Simulation summary

At the r²SCAN+U and HSE06 level, BaTmFe$_{4}$O$_{7}$ (P2$_{1}$) shows a maximum thickness-shear electromechanical coupling coefficient k² of 8.5 %, a maximum effective transverse piezoelectric stress constant of a clamped thin film of 0.97 C m⁻² and an energy-harvesting figure of merit FOM_max of 6.6 GPa.
According to HSE06, fluorcaphite (SrCa$_{4}$(PO$_{4}$)$_{3}$F) has a calculated E$_{gap}$ of 7.48 eV.
At the r2SCAN level, Zr3Zn3C (Fd-3m) shows a square root of the per-axis mean-square displacement (MSD) of Zr at 0 K of 0.035 Å, a square root of the per-axis mean-square displacement (MSD) of Zn at 0 K of 0.043 Å and a square root of the per-axis mean-square displacement (MSD) of C at 0 K of 0.055 Å.
According to r²SCAN+U, MgNiO$_{2}$ (P4/mmm) (at 300 K) has a third- to second-order force ratio F$_{3}$/F$_{2}$ in percent at classical thermal displacements of 15, a percentage contribution of four-phonon processes to the scattering of heat-carrying phonons of 7 and a Wigner coherence term as a percentage of total κ$_{L}$ of 1.